Calculated properties

1. rubidium tetrabromoaurate(III) (space group P21/c): r2SCAN+rVV10 F_vib(50 K) 17 meV atom⁻¹, F_vib(100 K) 7 meV atom⁻¹, F_vib(200 K) -26 meV atom⁻¹, F_vib(298 K) -72 meV atom⁻¹, F_vib(600 K) -254 meV atom⁻¹, F_vib(1000 K) -556 meV atom⁻¹